ordered In1.5Al0.5S3 [R3] by MS-PBEl => unit cell volume (hexagonal axes, 30 atoms) 637.5 Å³
θ-TaN [P-6m2] by LAK => unit cell volume 22.14 Å³, number of atoms in the cell 2, volume per atom 11.07 Å³
Co5O8 [F-43m] by PET-OMat-S (machine-learned potential) => unit cell volume 531.3 Å³, number of atoms in the cell 52, volume per atom 10.22 Å³
FePtPdNi [R3m] by PBEsol => unit cell volume (hexagonal axes) 157.1 Å³, number of formula units Z 3
Sr2LaAlO5 [I4/mcm] by r²SCAN => unit cell volume (36 atoms) 501.8 Å³
RuIn2 [P4/mmm] by GAM => unit cell volume 67.03 Å³, number of formula units Z 1
Ti25Mo5N29 [P4] by r²SCAN => unit cell volume (Z = 1) 570.5 Å³
Sc6Al2C [Fm-3m] by r²SCAN => unit cell volume 718.2 Å³, number of formula units Z 4
Ge7SnSi2 [Imm2] by PET-OMat-S (machine-learned potential) => unit cell volume 485.0 Å³, number of formula units Z 2
Cs2AgCl4 [Cmce] by HSEsol => unit cell volume 908.9 Å³, number of formula units Z 4
Ho2CrO6 [P21/m] by r²SCAN => unit cell volume (Z = 2) 235.1 Å³, volume per atom 13.06 Å³
BaAl2Te4 [P4/nbm] by r²SCANh => unit cell volume 502.7 Å³, number of atoms in the cell 14
SrSiN2 [P21/c] by r²SCAN+rVV10 => unit cell volume (16 atoms) 218.1 Å³
Li2GeO3 [Cmc21] by rigid-ion Morse (force field) => unit cell volume 263.9 Å³, number of atoms in the cell 24, volume per atom 10.99 Å³
D03 TaW3 by r²SCAN => unit cell volume 261.0 Å³, number of atoms in the cell 16, volume per atom 16.31 Å³
Lu2O2S [P-3m1] by r²SCAN => unit cell volume (Z = 1) 77.46 Å³